compound  symmetry  theory  remark  result
CaMgPCl  P-3m1, No. 164  hybrid DFT (HSE06)  -  cell volume 206.6 Å³; number of formula units Z 2
cubic barium difluoride  Fm-3m, No. 225  RPBE  -  cell volume (12 atoms) 257.0 Å³
AgCuIn2Te4  I-42m  hybrid DFT (HSE06)  -  cell volume 516.3 Å³; number of formula units Z 2; volume per atom 32.27 Å³
HgAl2SnO6  R-3  SevenNet-l3i5 (machine-learned potential)  -  cell volume (hexagonal axes, Z = 3) 393.2 Å³
rock-salt TlCl  Fm-3m  PET-MAD-S 1.6 (machine-learned potential)  -  cell volume 266.8 Å³; number of formula units Z 4
VCrGaC  P-3m1, No. 164  DFT (r2SCAN)  -  cell volume (Z = 2) 93.68 Å³
Nb2B  R3m, No. 160  DFT-PBEsol  -  cell volume (hexagonal axes, 18 atoms) 250.6 Å³
TiO2(B)  C2/m  Buckingham (force field)  -  cell volume 286.5 Å³; number of atoms in the cell 24; volume per atom 11.94 Å³
CuAl  P63/mmc, No. 194  EAM (force field)  doubtful: it relaxed to a cell whose proportions differ from the given one's by over 8%  cell volume (Z = 2) 57.52 Å³
Nb2Fe3Al  P63/mmc  DFT (r2SCAN)  -  cell volume (Z = 2) 165.5 Å³
SiGe  P63/mmc, No. 194  DFT-PBE  -  cell volume 73.68 Å³; number of formula units Z 2; volume per atom 18.42 Å³
Zr2O  Pnnm, No. 58  DFT (r2SCAN)  -  cell volume 95.16 Å³; number of atoms in the cell 6
Ge3HfO8  P2/m, No. 10  SevenNet-0 (machine-learned potential)  -  cell volume 125.5 Å³; number of atoms in the cell 12
Pd5PtSn2  I4/mmm, No. 139  SevenNet-0 (machine-learned potential)  -  cell volume 265.5 Å³; number of atoms in the cell 16
Ba2Cu3Ag  Pmm2, No. 25  DFT (r2SCAN)  -  cell volume (6 atoms) 155.5 Å³
WCrO6  P4/n  DFT (LDA)  -  cell volume (Z = 2) 188.3 Å³; volume per atom 11.77 Å³